Computed values

tetragonal PbYPS (space group P4/mmm, no. 123) by r²SCAN+rVV10 → cell volume V 97.03 Å³, number of atoms in the cell 4
CaAg4As2 (space group R-3m) by MACE-MPA-0 (machine-learned potential) → unit cell volume (hexagonal axes, 21 atoms) 425.4 Å³, volume per atom 20.26 Å³
GaAg3 (space group P63/mmc) by DFT-r2SCAN → cell volume V (8 atoms) 135.3 Å³, volume per atom 16.92 Å³
La2AgAuIn2Ga4 (space group C2) by DFT-HSE06 → unit-cell volume (20 atoms) 445.2 Å³
tetragonal Ag2PdSc3 (space group P4/mmm, no. 123) by TM → volume of the conventional unit cell 113.9 Å³, number of formula units Z 1
fluorite-type Ga2Pt by DFT-PBEsol → volume of the conventional unit cell (Z = 4) 207.5 Å³
monoclinic SnZr2Hf3O2 (space group C2, no. 5) by MACE-MPA-0 (machine-learned potential) → unit cell volume 285.7 Å³, number of atoms in the cell 16
trigonal Ga4TeSe3 (space group P3m1, no. 156) by PBE+D3(BJ) → unit-cell volume 207.6 Å³, number of atoms in the cell 8
tetragonal Sr2SeTe (space group P4/nmm, no. 129) by DFT-HSE06 → cell volume 319.0 Å³, number of formula units Z 2
Sr4Tm2Fe7O15 (space group Cmmm) by PBE+U → volume of the unit cell 763.8 Å³, number of formula units Z 2, volume per atom 13.64 Å³
ThNp3O4Se4 (space group I4mm) by MACE-MPA-0 (machine-learned potential) → cell volume (24 atoms) 433.9 Å³, volume per atom 18.08 Å³
orthorhombic InY7S5 (space group Cmcm, no. 63) by DFT-r2SCAN → volume of the unit cell 1206 Å³, number of formula units Z 4
orthorhombic Sn2PbSSe2 (space group Fmmm, no. 69) by MACE-MPA-0 (machine-learned potential) → cell volume (Z = 4) 662.9 Å³
rhombohedral BiI3 (space group R-3) by rev-vdW-DF2 → unit cell volume (hexagonal axes, Z = 6) 1029 Å³
Na2SrSnCl6 (space group R3) by r²SCAN+rVV10 → unit cell volume (hexagonal axes) 823.7 Å³, number of atoms in the cell 30, volume per atom 27.46 Å³
cubic Ir2MnHf (space group Fm-3m, no. 225) by DFT-PBEsol → unit cell volume (16 atoms) 247.4 Å³